Computed values

* SmNiGa₄ (space group Cmcm): DFT (r2SCAN) unscreened plasma energy of free electrons 4.65 eV, least unscreened plasma energy over polarisations 3.55 eV, lowest plasmon 14.40 eV, plasmonic quality −ε1/ε2 at 633 nm 0.13, sunlight absorbed by an opaque piece 36 %, daylight through a 10 nm film 17 %
* Mg3Co4Si4 (space group I-43m): DFT (r2SCAN) unscreened plasma energy of free electrons 3.33 eV, lowest plasmon 17.56 eV, sunlight absorbed by an opaque piece 52 %, daylight through a 10 nm film 30 %, mean interband ε2 from 800 to 2500 nm 25
* LaYSc₂ (space group Fm3̄m): DFT (r2SCAN) unscreened plasma energy of free electrons 3.67 eV, lowest plasmon 11.86 eV, plasmonic quality −ε1/ε2 at 633 nm 0.13, sunlight absorbed by an opaque piece 42 %, daylight through a 10 nm film 36 %, mean interband ε2 from 800 to 2500 nm 36
* Ta₂Nb₆Mo (space group P1̄): DFT (r2SCAN) unscreened plasma energy of free electrons 6.83 eV, least unscreened plasma energy over polarisations 6.66 eV, lowest plasmon 10.44 eV, plasmonic quality −ε1/ε2 at 633 nm 0.13, sunlight absorbed by an opaque piece 31 %, daylight through a 10 nm film 21 %